| Compound | Symmetry | Case | Functional | Result |
|---|---|---|---|---|
| FeMnBaP$_2$ | I$\bar{4}$m2 | As$_\text{P}$, 1-in-10 replacement | PBEsol | near-Fermi-level density of states (DOS, window half-width ≈ 0.4 eV) 0.831 states/eV per atom; spin polarization ratio near the Fermi energy -37.96 %; total magnetization of the cell 6.596 μB; highest spin magnetic moment among all atomic sites 1.162 μB |
| PtO (platinum(II) oxide) | P4$_2$/m | - | LDA | near-Fermi-level density of states (DOS, window half-width ≈ 0.4 eV) 0.380 states/eV per atom |
| Au$_2$NiCo$_3$Mn$_2$N | Fmm2 | - | HSE06 | near-Fermi-level density of states (DOS, window half-width ≈ 0.4 eV) 0.337 states/eV per atom; spin polarization ratio near the Fermi energy -28.75 %; highest spin magnetic moment among all atomic sites 3.533 μB |
| Ta2W5 | C2/m | - | PBEsol | near-Fermi-level density of states (DOS, window half-width ≈ 0.4 eV) 0.426 states/eV per atom |
| Pd$_4$Zr$_3$ | R$\bar{3}$ | Zn$_\text{Pd}$ (site 2 of 3), 1-in-16 replacement | PBEsol | near-Fermi-level density of states (DOS, window half-width ≈ 0.4 eV) 0.799 states/eV per atom |
| SnRu$_6$Hf$_5$ | Immm | - | LAK | near-Fermi-level density of states (DOS, window half-width ≈ 0.4 eV) 0.097 states/eV per atom |
| Ni$_6$Ti$_7$ | R$\bar{3}$m | biaxially strained by -0.75% in the (0001) plane | r2SCAN+rVV10 | near-Fermi-level density of states (DOS, window half-width ≈ 0.4 eV) 1.125 states/eV per atom; total energy per atom referenced to zero strain 1.348 meV per atom; mean in-plane stress σ$_∥$ (positive = tensile) -2.404 GPa |
| Sn$_4$CuAu$_2$Co | P3m1 | neutral V$_\text{Sn}$ (next to 3 Au and 3 Cu), periodic cell with 32 atoms | r2SCAN+SOC | near-Fermi-level density of states (DOS, window half-width ≈ 0.4 eV) 0.516 states/eV per atom |